Simulation summary

1. NiMnIn<sub>2</sub> (P4/mmm): DFT-PBE cell volume V (4 atoms) 66.90 Å³
2. Pb<sub>3</sub>STe<sub>2</sub> (C2/m): DFT-r2SCAN cell volume V (Z = 2) 385.2 Å³, volume per atom 32.10 Å³
3. GaIn<sub>2</sub>Ag<sub>3</sub>Pd<sub>3</sub>Pt<sub>3</sub> (Cmm2): DFT-r2SCAN cell volume V 391.4 Å³, number of formula units Z 2
4. germanous oxide (Pca2<sub>1</sub>): rVV10 unit cell volume 134.8 Å³, number of atoms in the cell 8
5. KNaLiVSe4 (I-4): WC volume of the conventional unit cell (16 atoms) 431.1 Å³
6. C<sub>6</sub>H<sub>14</sub>Cl<sub>4</sub>CoP<sub>2</sub> (P2<sub>1</sub>/c): r2SCAN+rVV10 cell volume (Z = 4) 1217 Å³
7. GaCd<sub>2</sub>CuSe<sub>4</sub> (I-42m): DFT-r2SCAN volume of the unit cell (Z = 2) 402.7 Å³
8. In<sub>2</sub>Cu<sub>3</sub>Li (P-6m2): MACE-MPA-0 (machine-learned potential) unit cell volume (Z = 2) 224.8 Å³